First-principles data

1. Zr3Zn2Al3 [Cmcm]: r2SCAN interband part of Im ε(ω) at a photon energy of 0.5 eV 75, interband part of Im ε(ω) at a photon energy of 0.75 eV 37, interband part of Im ε(ω) at a photon energy of 1 eV 35, interband part of Im ε(ω) at a photon energy of 1.25 eV 27, interband part of Im ε(ω) at a photon energy of 1.5 eV 24, interband part of Im ε(ω) at a photon energy of 2 eV 16
2. CaLa₂Pt₄Ga₃ [No. 115]: r2SCAN interband part of Im ε(ω) at a photon energy of 3 eV 9.6, interband part of Im ε(ω) at a photon energy of 5 eV 7.6
3. La₃N₂ [No. 164]: r2SCAN+rVV10 interband part of Im ε(ω) at a photon energy of 0.5 eV 31, interband part of Im ε(ω) at a photon energy of 0.75 eV 24, interband part of Im ε(ω) at a photon energy of 1 eV 20, interband part of Im ε(ω) at a photon energy of 1.25 eV 12, interband part of Im ε(ω) at a photon energy of 1.5 eV 8.7, interband part of Im ε(ω) at a photon energy of 2 eV 5.2
4. CuAl₇ [No. 225]: r2SCAN interband part of Im ε(ω) at a photon energy of 3 eV 10, interband part of Im ε(ω) at a photon energy of 5 eV 3.1
5. Ca3TaNb3N8 [R-3m]: r2SCAN interband part of Im ε(ω) at a photon energy of 3 eV 10, interband part of Im ε(ω) at a photon energy of 5 eV 5.1
6. Ca₂Rh₃Ga₅ [No. 72]: r2SCAN interband part of Im ε(ω) at a photon energy of 0.5 eV 85, interband part of Im ε(ω) at a photon energy of 0.75 eV 43, interband part of Im ε(ω) at a photon energy of 1 eV 27, interband part of Im ε(ω) at a photon energy of 1.25 eV 23, interband part of Im ε(ω) at a photon energy of 1.5 eV 23, interband part of Im ε(ω) at a photon energy of 2 eV 17
7. Pd6PtAu5 [Cmmm]: r2SCAN interband part of Im ε(ω) at a photon energy of 3 eV 11, interband part of Im ε(ω) at a photon energy of 5 eV 4.9
8. Hf₂AuAl [No. 123]: r2SCAN interband part of Im ε(ω) at a photon energy of 3 eV 12, interband part of Im ε(ω) at a photon energy of 5 eV 8.1
9. CaHfSb₂ [No. 166]: r2SCAN+rVV10 interband part of Im ε(ω) at a photon energy of 3 eV 9.7, interband part of Im ε(ω) at a photon energy of 5 eV 9.9
10. HoIr₂Si₂ [No. 129]: r2SCAN interband part of Im ε(ω) at a photon energy of 3 eV 10, interband part of Im ε(ω) at a photon energy of 5 eV 8.5
11. Pd3CuS [P21]: r2SCAN interband part of Im ε(ω) at a photon energy of 3 eV 9.5, interband part of Im ε(ω) at a photon energy of 5 eV 6.5
12. Ni₃AuGe₆ [No. 166]: r2SCAN interband part of Im ε(ω) at a photon energy of 3 eV 19, interband part of Im ε(ω) at a photon energy of 5 eV 10
13. CuAgIn₄ [No. 140]: r2SCAN interband part of Im ε(ω) at a photon energy of 0.5 eV 112, interband part of Im ε(ω) at a photon energy of 0.75 eV 56, interband part of Im ε(ω) at a photon energy of 1 eV 49, interband part of Im ε(ω) at a photon energy of 1.25 eV 49, interband part of Im ε(ω) at a photon energy of 1.5 eV 44, interband part of Im ε(ω) at a photon energy of 2 eV 25
14. BaCaAg3 [Cmcm]: r2SCAN interband part of Im ε(ω) at a photon energy of 3 eV 3.8, interband part of Im ε(ω) at a photon energy of 5 eV 3.3
15. NiCu₃Zn₄ [No. 123]: r2SCAN interband part of Im ε(ω) at a photon energy of 3 eV 11, interband part of Im ε(ω) at a photon energy of 5 eV 6.2
16. Zr₅Sb₃S [No. 193]: r2SCAN interband part of Im ε(ω) at a photon energy of 0.5 eV 59, interband part of Im ε(ω) at a photon energy of 0.75 eV 40, interband part of Im ε(ω) at a photon energy of 1 eV 36, interband part of Im ε(ω) at a photon energy of 1.25 eV 37, interband part of Im ε(ω) at a photon energy of 1.5 eV 33, interband part of Im ε(ω) at a photon energy of 2 eV 17